Simulation summary

When LiGa(NH2)4 (No. 14) is calculated with r²SCAN+rVV10, the first-neighbor distance r(N–H) is 1.02 Å, the first-neighbor distance r(Ga–N) is 1.92 Å and the first-neighbor distance r(Li–N) is 2.07 Å.
When Sc3Ni2Al4 (No. 174) is calculated with r²SCAN, the first-neighbor distance r(Ni–Al) is 2.45 Å, the first-neighbor distance r(Sc–Ni) is 2.63 Å and the first-neighbor distance r(Al–Al) is 2.71 Å.
We ran r²SCAN on CaSnO2S (No. 99) and found that its first-neighbor distance r(Sn–O) is 2.06 Å, its first-neighbor distance r(Sn–S) is 2.36 Å and its first-neighbor distance r(Ca–O) is 2.38 Å.
When Ce2US3 (P-3m1) is calculated with r²SCAN, the first-neighbor distance r(U–S) is 2.82 Å and the first-neighbor distance r(Ce–S) is 2.87 Å.
We ran r²SCAN on MnCu5 (No. 65) and found that its first-neighbor distance r(Cu–Cu) is 2.53 Å and its first-neighbor distance r(Mn–Cu) is 2.57 Å.
We ran r²SCAN on Nb5Co4P4 (No. 87) and found that its first-neighbor distance r(Co–P) is 2.22 Å and its first-neighbor distance r(Nb–P) is 2.58 Å.
When Ni3InGe2 (No. 191) is calculated with r²SCAN, the first-neighbor distance r(Ni–Ge) is 2.42 Å and the first-neighbor distance r(Ni–In) is 2.58 Å.
When Nb2S3 (No. 12) is calculated with r²SCAN, the first-neighbor distance r(Nb–S) is 2.45 Å.
When La2Au4InAl3 (No. 115) is calculated with r²SCAN, the first-neighbor distance r(Au–Al) is 2.51 Å, the first-neighbor distance r(Au–In) is 2.72 Å and the first-neighbor distance r(La–Au) is 3.40 Å.
We ran r²SCAN on Rh2PdSn (No. 139) and found that its first-neighbor distance r(Rh–Pd) is 2.75 Å and its first-neighbor distance r(Rh–Sn) is 2.75 Å.
When La6PtS5 (No. 12) is calculated with r²SCAN+rVV10, the first-neighbor distance r(La–S) is 2.93 Å and the first-neighbor distance r(La–Pt) is 2.96 Å.
We ran r²SCAN on KLi3SiS4 (No. 2) and found that its first-neighbor distance r(Si–S) is 2.10 Å, its first-neighbor distance r(Li–S) is 2.38 Å and its first-neighbor distance r(K–S) is 3.20 Å.
When Cs2TlHg2F7 (I4/mmm) is calculated with r²SCAN, the first-neighbor distance r(Hg–F) is 2.25 Å, the first-neighbor distance r(Cs–F) is 2.94 Å and the first-neighbor distance r(Tl–F) is 3.13 Å.
We ran r²SCAN on K3LiOs2O9 (No. 194) and found that its first-neighbor distance r(Os–O) is 1.78 Å, its first-neighbor distance r(Li–O) is 2.14 Å and its first-neighbor distance r(K–O) is 2.81 Å.
When Y2Sc2BiP (No. 107) is calculated with r²SCAN, the first-neighbor distance r(Sc–P) is 2.81 Å, the first-neighbor distance r(Y–P) is 2.94 Å and the first-neighbor distance r(Sc–Bi) is 3.09 Å.
When SrRh2H8 (No. 65) is calculated with r²SCAN, the first-neighbor distance r(Rh–H) is 1.72 Å, the first-neighbor distance r(H–H) is 1.91 Å and the first-neighbor distance r(Sr–H) is 2.52 Å.
We ran r²SCAN on CsPb2IF4 (No. 123) and found that its first-neighbor distance r(Pb–F) is 2.38 Å, its first-neighbor distance r(Cs–F) is 3.00 Å and its first-neighbor distance r(Pb–I) is 3.69 Å.
When C10H24CoN2O16S2 (P-1) is calculated with r²SCAN+U+rVV10, the first-neighbor distance r(Co–O) is 2.04 Å.
We ran r²SCAN on HfRhCu (No. 63) and found that its first-neighbor distance r(Cu–Cu) is 2.52 Å, its first-neighbor distance r(Rh–Cu) is 2.61 Å and its first-neighbor distance r(Hf–Rh) is 2.70 Å.
We ran r²SCAN+U on Rb2TlV2F7 (No. 139) and found that its first-neighbor distance r(V–F) is 2.08 Å, its first-neighbor distance r(Rb–F) is 2.80 Å and its first-neighbor distance r(Tl–F) is 2.95 Å.
When Sc2AgAl3 (P-6m2) is calculated with r²SCAN, the first-neighbor distance r(Ag–Al) is 2.60 Å, the first-neighbor distance r(Al–Al) is 2.60 Å and the first-neighbor distance r(Sc–Ag) is 3.04 Å.
We ran r²SCAN on ScNpZrO6 (No. 102) and found that its first-neighbor distance r(Zr–O) is 2.06 Å, its first-neighbor distance r(Sc–O) is 2.09 Å and its first-neighbor distance r(Np–O) is 2.13 Å.
When K2Mn3Cl8 (No. 12) is calculated with r²SCAN+U+rVV10, the first-neighbor distance r(Mn–Cl) is 2.50 Å and the first-neighbor distance r(K–Cl) is 3.03 Å.
We ran r²SCAN on KCoZrS3 (No. 11) and found that its first-neighbor distance r(Co–S) is 2.27 Å, its first-neighbor distance r(Zr–S) is 2.53 Å and its first-neighbor distance r(K–S) is 3.15 Å.